Simulation summary

[DFT (r2SCAN)] Ti₁₀PdSb₅ (I422): 5p orbital population per Sb atom (occupied states) = 3.8, band center ε_5p − E_F of occupied Sb states = -3.90 eV
[r2SCAN+SOC] HgCdSe2 (P3m1) (remark: The undoped crystal's own electrons and holes change the coefficient by 10 μV/K or more up to 10¹⁹ per cm³ at 300 K, up to 10¹⁹ at 600 K and up to 10²⁰ at 900 K, and the second set's often at heavier doping and lower temperature too. Those values, of which some even have their sign reversed, hang on the gap, and on giving electrons and holes the same relaxation time. r2SCAN usually makes a gap too narrow. HSE06 gives these bands a gap of 0.47 eV): intrinsic S at T = 300 K (DOS scattering model) = -74 μV/K, intrinsic S at T = 600 K (DOS scattering model) = -43 μV/K, intrinsic S at T = 900 K (DOS scattering model) = -37 μV/K
[r2SCAN+U+rVV10] Cu2CoO4 (Fd-3m): average volume per atom = 10.0 Å³/atom
[DFT (r2SCAN)] ZrRu₄Sn₃ (I4/mmm): average volume per atom = 16.5 Å³/atom
[r2SCAN shifted to the HSE06 gap] KSeO2Cl (P21/m): n(589 nm) at 4° from c = 1.68, refractive index along the b axis at 589 nm = 1.82, refractive index at 589 nm nearly normal to the bc plane = 2.53
[DFT (r2SCAN)] Lu₂Zr₃O₉ (P1̄): volumetric mass density = 7.41 g cm⁻³, energy above the lowest-energy combination of other phases = 32 meV atom⁻¹, E_coh per atom = 7.40 eV per atom
[r2SCAN+rVV10] RbK₂AgBr₄ (Cmcm): energy separation between the two highest valence bands = 0.00 eV
[DFT (r2SCAN)] wurtzite-derived Zn₂PN₃ (remark: signs depend on the cell's orientation): EO coefficient r42 = 0.79 pm/V, EO coefficient r23 = 0.55 pm/V, EO coefficient r51 = 0.51 pm/V, EO coefficient r13 = 0.44 pm/V, EO coefficient r33 = 0.14 pm/V
[DFT (r2SCAN)] CaAgF₆ (C2/m): electron effective mass for density of states calculations = 3.3 mₑ, effective DOS N_c (T = 300 K) = 1.5e+20 cm⁻³, energy separation to the next conduction band of the same spin = 0.31 eV, effective mass of a hole (m*_h) = 3.5 mₑ, hole DOS mass m_dh = 11 mₑ, valence band effective density of states N_v at 300 K = 9.6e+20 cm⁻³
[DFT (r2SCAN)] Ca₆Pt₅RhF₂₄(101̄) surface (P1̄): WF = 4.92 eV
[WC] Ag3PO3 (R3c): average volume per atom = 13.3 Å³/atom
[hybrid DFT (HSE06)] alpha-quartz GeO₂ (P3₁21), complex formed by germanium-site silicon and the germanium vacancy (SiGe–VGe) (remark: Si_Ge–v_Ge(0) has rearranged away from the named sites; the host may rearrange around Si_Ge–v_Ge(0); Si_Ge–v_Ge can rearrange into a lower defect; v_Ge can rearrange into a lower defect): binding energy of the complex ((Si_Ge-V_Ge)⁰ from Si_Ge⁰ + V_Ge⁰, positive if bound) = 0.32 eV
[DFT (r2SCAN)] Li₂Ti₂Te₃ (P6₃/mmc): compression modulus = 44 GPa
[DFT (r2SCAN)] CaTiAu2Sn2 (I-42d): ΔH_f = -0.58 eV per atom
[r2SCAN shifted to the HSE06 gap] PrP3O9·3H2O (P-6): static index of refraction (electronic only) = 1.58, optical permittivity ε_opt = 2.48, refractive index at 589 nm = 1.59, Δn (long-wavelength limit) = 0.051, birefringence at 589 nm = 0.053, V-number = 79
[r2SCANh+SOC] BaCaSe₂O₆ (R3̄): average volume per atom = 16.7 Å³/atom
[r2SCAN+SOC] Cd₅SeS₄ (R3m): Seebeck coefficient α at 600 K without doping = -693 μV/K, Seebeck coefficient α at 900 K without doping = -498 μV/K
[DFT (r2SCAN)] Mg₂Zn₄S₄TeSe (Cm): ΔH_f = -1.07 eV per atom
[DFT-PBEsol] Hf₂Pt₂GaBi, (110) slab, thickness ≈ 9 Å, As substituted for the outermost Bi: mean nearest-neighbor separation = 2.602 angstrom, separation of the outermost nuclei along the surface normal = 6.613 angstrom, substituent–host nearest-neighbor distance in the film = 2.713 angstrom
[DFT (r2SCAN)] Cu₂SiSe₁.₁₂₅S₁.₈₇₅ (Cc), disordered solid solution: ΔH_f = -0.47 eV per atom
[r2SCAN+U] CuFe₂V₃O₁₂ (P1̄): shear modulus = 33.6 GPa, modulus of elasticity = 88.2 GPa, Poisson ratio (ν) = 0.31, volumetric mass density = 3.71 g cm⁻³, hydrostatic bulk modulus = 70.6 GPa, A_U = 0.79
[r2SCAN+rVV10] Fr₂CuCl₅ (I4mm): in-plane (ab) electron effective mass = 5.3 mₑ
[DFT (r2SCAN)] Ba₂AuP (Fm3̄m), +0.75% equibiaxial strain in (111): minimum optical phonon frequency ω_min at the Γ point (imaginary modes negative) = 60.98 1/cm, mean electronic dielectric constant ε_∞ = 14.59, direction-averaged n(0) = 3.820
[hybrid DFT (HSE06)] MnPd₃O₆ (Cmmm): calculated E_gap = 0.94 eV
[DFT (r2SCAN)] Ta₂MnAl₃ (P6₃/mmc): transport spin polarization (negative if minority spins dominate) = 0.00 %, minimum plasma frequency over all directions = 2.04 eV, largest principal plasma frequency = 2.57 eV, ρλ product = 26.8 10⁻¹⁶ Ω m², ρ_0λ along the optimal transport axis = 20.9 10⁻¹⁶ Ω m², ρλ along the worst axis = 31.1 10⁻¹⁶ Ω m²
[DFT (r2SCAN)] AgScW₂O₈ (C2/c), calculated at 600 K: κ_L = 2.1 W/mK, monoisotopic lattice thermal conductivity = 2.1 W/mK, lattice thermal conductivity κ_L for 100 nm grains = 1.9 W/mK, phononic thermal diffusivity = 0.68 mm²/s, isochoric heat capacity per unit volume = 3.09 MJ/(m³ K), mode-heat-capacity-weighted average anharmonic linewidth as a percentage of frequency = 4.9
[DFT (r2SCAN)] Rb₄CoH₆ (Im3̄m): average partial charge on rubidium by Bader partitioning = 0.66 e, average partial charge on cobalt by Bader partitioning = 0.46 e, average partial charge on hydrogen by Bader partitioning = -0.52 e
[hybrid DFT (HSE06)] Al2SnOCl6 (P21/c): calculated minimum direct band gap = 4.98 eV, calculated fundamental gap including spin–orbit effects = 4.83 eV, calculated minimum direct band gap with spin-orbit coupling = 4.88 eV
[HSE06+SOC] Sr₂MgGe₂O₇ (P4̄2₁m), n-type conduction: absolute Seebeck coefficient S(T = 300 K) at doping level N = 1e+18 cm⁻³ = -382 μV/K, absolute Seebeck coefficient S(T = 300 K) at doping level N = 1e+19 cm⁻³ = -193 μV/K, absolute Seebeck coefficient S(T = 300 K) at doping level N = 1e+20 cm⁻³ = -58 μV/K
[DFT (r2SCAN)] CaLa₂YRu (P4/mmm): hyperbolic bandwidth = 0.00 eV, mean imaginary dielectric constant ε₂ due to interband transitions at wavelengths of 800 to 2500 nm = 35
[DFT (r2SCAN)] Rb₂CuV₂O₄(PO₄)₂ (P2₁/c), calculated at 300 K: 100 × F_cubic/F_harmonic at classical thermal displacements = 14
[DFT (r2SCAN)] A15 Ti₃Ir (Pm3̄n), +3.6% equibiaxial strain in (001) (remark: without LO-TO splitting): highest optical phonon frequency at Γ = 341 1/cm